According to DFT-r2SCAN, ZrTaNi2 (Amm2) has a Zr 4d PDOS at EF (states/eV/Zr atom) of 0.79, a Ta 5d PDOS at EF (states/eV/Ta atom) of 1.12 and a Ni 3d PDOS at EF (states/eV/Ni atom) of 0.51.